First-principles data

Calculations on P21/c La2Si2O7(011) on Pmc21 AlGaN2(100) [wurtzite (11-20)] with r2SCAN+rVV10 with HSE06 band edges yield a valence-band offset (La$_2$Si$_2$O$_7$ minus AlGaN$_2$) of -1.60 eV and a conduction-band offset (La$_2$Si$_2$O$_7$ minus AlGaN$_2$) of 0.959 eV.

Calculations on Fd-3m Si(111) on C2/c Nb2O5(111) with r2SCAN+rVV10 with HSE06 band edges yield a valence-band offset (Si minus Nb$_2$O$_5$) of 3.15 eV.

With r2SCAN+rVV10 with HSE06 band edges, we obtain for the wurtzite-derived Mg$_2$PN$_3$(100)/cubic CaO(100) heterojunction a valence-band offset (Mg$_2$PN$_3$ minus CaO) of 1.21 eV and a conduction-band offset (Mg$_2$PN$_3$ minus CaO) of 1.05 eV.

With r2SCAN+rVV10 with HSE06 band edges, we obtain for the cubic TiCoSb(100)/orthorhombic LaOS(201) heterojunction a valence-band offset (TiCoSb minus LaOS) of 0.17 eV and a conduction-band offset (TiCoSb minus LaOS) of -0.95 eV.

With r2SCAN+rVV10 with HSE06 band edges, we obtain for I-42m Cu2ZnGeS4(110) grown on Fm-3m Mg2Sn(110) a valence-band offset (Cu$_2$ZnGeS$_4$ minus Mg$_2$Sn) of -0.952 eV and a conduction-band offset (Cu$_2$ZnGeS$_4$ minus Mg$_2$Sn) of 0.668 eV.

With r2SCAN+rVV10 with HSE06 band edges, we obtain for the orthorhombic LaYO$_3$(100)/cubic BaSnO$_3$(110) heterojunction a valence-band offset (LaYO$_3$ minus BaSnO$_3$) of 0.230 eV and a conduction-band offset (LaYO$_3$ minus BaSnO$_3$) of 4.00 eV.

With r2SCAN+rVV10 with HSE06 band edges, we obtain for the zircon-type GdVO$_4$(110)/α-CdP$_2$(010) heterojunction (remark: 4f levels left out) a valence-band offset (GdVO$_4$ minus CdP$_2$) of -3.61 eV and a conduction-band offset (GdVO$_4$ minus CdP$_2$) of -1.27 eV.

Calculations on P63mc ZnS(10-10) [4H polytype] on Fm-3m GeTe(111) with r2SCAN+rVV10 with HSE06 band edges yield a valence-band offset (ZnS minus GeTe) of -1.70 eV and a conduction-band offset (ZnS minus GeTe) of 1.46 eV.

Calculations on the cubic ZnSe(110)/tetragonal ZnGeAs$_2$(110) heterojunction with HSE06 (remark: not checked against measurements) yield a valence-band offset (ZnSe minus ZnGeAs$_2$) of -1.03 eV and a conduction-band offset (ZnSe minus ZnGeAs$_2$) of 0.27 eV.

Calculations on P21/c La2SiO5(010) on F-43m ZnTe(110) with r2SCAN+rVV10 with HSE06 band edges yield a valence-band offset (La$_2$SiO$_5$ minus ZnTe) of -2.11 eV and a conduction-band offset (La$_2$SiO$_5$ minus ZnTe) of 2.10 eV.

Calculations on the tetragonal BaTe$_2$(101)/tetragonal AlInAs$_2$(100) [zincblende (110)] heterojunction with r2SCAN+rVV10 with HSE06 band edges yield a valence-band offset (BaTe$_2$ minus AlInAs$_2$) of 0.26 eV and a conduction-band offset (BaTe$_2$ minus AlInAs$_2$) of -0.06 eV.

Calculations on the hexagonal MoSe$_2$(0001)/TiO$_2$(110) [P4$_2$/mnm] heterojunction with r2SCAN+rVV10 with HSE06 band edges yield a valence-band offset (MoSe$_2$ minus TiO$_2$) of 2.51 eV and a conduction-band offset (MoSe$_2$ minus TiO$_2$) of 0.538 eV.

Calculations on the rhombohedral Bi$_2$GeTe$_4$(0001)/zircon-type GdVO$_4$(100) heterojunction with r2SCAN+rVV10 with HSE06 band edges (remark: 4f levels left out) yield a valence-band offset (Bi$_2$GeTe$_4$ minus GdVO$_4$) of 3.51 eV and a conduction-band offset (Bi$_2$GeTe$_4$ minus GdVO$_4$) of -0.605 eV.

Calculations on Fm-3m BaSe(100) on P-3m1 Rb2PtC2(10-10) with r2SCAN+rVV10 with HSE06 band edges yield a valence-band offset (BaSe minus Rb$_2$PtC$_2$) of -2.14 eV and a conduction-band offset (BaSe minus Rb$_2$PtC$_2$) of -0.960 eV.

Calculations on the cubic CaSe(100)/tetragonal Cu$_2$WS$_4$(001) heterojunction with r2SCAN+rVV10 with HSE06 band edges yield a valence-band offset (CaSe minus Cu$_2$WS$_4$) of 1.06 eV and a conduction-band offset (CaSe minus Cu$_2$WS$_4$) of 1.60 eV.

Calculations on the cubic GaAs(110)/c-BN(110) heterojunction, lattice match 2 with r2SCAN+rVV10 with HSE06 band edges yield a valence-band offset (GaAs minus BN) of 2.63 eV and a conduction-band offset (GaAs minus BN) of -1.86 eV.

Calculations on the orthorhombic MgB$_4$(001)/orthorhombic PdF$_4$(010) heterojunction with r2SCAN+rVV10 with HSE06 band edges yield a valence-band offset (MgB$_4$ minus PdF$_4$) of 2.76 eV and a conduction-band offset (MgB$_4$ minus PdF$_4$) of 0.476 eV.

Calculations on the cubic NaBr(100)/orthorhombic TlI(001) heterojunction with r2SCAN+rVV10 with HSE06 band edges yield a valence-band offset (NaBr minus TlI) of -1.35 eV and a conduction-band offset (NaBr minus TlI) of 1.74 eV.

With HSE06, we obtain for the tetragonal HgCdTe$_2$(001) [zincblende (100)]/cubic CdTe(100) heterojunction (remark: not checked against measurements) a valence-band offset (HgCdTe$_2$ minus CdTe) of 0.19 eV and a conduction-band offset (HgCdTe$_2$ minus CdTe) of -0.65 eV.

With r2SCAN+rVV10 with HSE06 band edges, we obtain for the rhombohedral MoS$_2$(0001)/tetragonal Ca$_4$Sb$_2$O(001) heterojunction a valence-band offset (MoS$_2$ minus Ca$_4$Sb$_2$O) of -0.98 eV and a conduction-band offset (MoS$_2$ minus Ca$_4$Sb$_2$O) of -0.94 eV.

Calculations on the cubic RbBr(110)/orthorhombic RbO(001) heterojunction with r2SCAN+rVV10 with HSE06 band edges yield a valence-band offset (RbBr minus RbO) of -4.27 eV and a conduction-band offset (RbBr minus RbO) of -2.40 eV.

Calculations on the orthorhombic Zn$_2$SnO$_4$(001) [spinel (100)]/stannite Cu$_2$CdGeTe$_4$(001) heterojunction with r2SCAN+rVV10 with HSE06 band edges yield a valence-band offset (Zn$_2$SnO$_4$ minus Cu$_2$CdGeTe$_4$) of -1.98 eV and a conduction-band offset (Zn$_2$SnO$_4$ minus Cu$_2$CdGeTe$_4$) of 0.308 eV.

Calculations on the tetragonal AlGaAs$_2$(112) [zincblende (110)]/cubic ScN(100) heterojunction with r2SCAN+rVV10 with HSE06 band edges yield a valence-band offset (AlGaAs$_2$ minus ScN) of 0.53 eV and a conduction-band offset (AlGaAs$_2$ minus ScN) of 1.36 eV.

Calculations on the tetragonal CsN$_3$(112)/trigonal SnS$_2$(0001) heterojunction with r2SCAN+rVV10 with HSE06 band edges yield a valence-band offset (CsN$_3$ minus SnS$_2$) of 1.31 eV and a conduction-band offset (CsN$_3$ minus SnS$_2$) of 4.43 eV.